Simulation summary

Formula & Space group & Method & Result \\
\hline
barium carbonate & R3m & GGA-PBEsol & unit cell volume (hexagonal axes, 15 atoms) 222.9 Å³ \\
germanium disulfide & I$\bar{4}$2d & r2SCAN meta-GGA & unit cell volume (Z = 4) 290.5 Å³ \\